Calculated properties

Task: estimate the r2SCAN+U and HSE06 result for SrCaMnGaO5 (No. 5) (remark: signs depend on the cell's orientation).
Answer: piezoelectric strain coefficient (d14) -1.4 pC/N, piezoelectric strain coefficient (d16) -3.9 pC/N, piezoelectric strain coefficient (d21) -4.3 pC/N, piezoelectric strain coefficient (d22) 6.0 pC/N, piezoelectric strain coefficient (d23) -0.5 pC/N and piezoelectric strain coefficient (d25) -3.4 pC/N

Task: estimate the r2SCAN result for Sc2MgPd2 (No. 71).
Answer: mean Bader charge (Sc) 1.52 e, mean Bader charge (Mg) 1.43 e and mean Bader charge (Pd) -2.23 e